Simulation summary

AlInScZr in I4/mmm, tetragonal was studied in r2SCAN meta-GGA, where its volume of the conventional unit cell equals 329.7 Å³ and its number of formula units Z equals 4.
CaVO3F in Pcca was studied in r2SCAN meta-GGA, where its unit cell volume equals 296.4 Å³ and its number of formula units Z equals 4.
NaCl was studied in HSE06 hybrid DFT, where its volume of the conventional unit cell (8 atoms) equals 180.2 Å³ and its volume per atom equals 22.53 Å³.
Within GGA-PBEsol, α-NaN₃ is found to have a unit cell volume (8 atoms) of 115.4 Å³.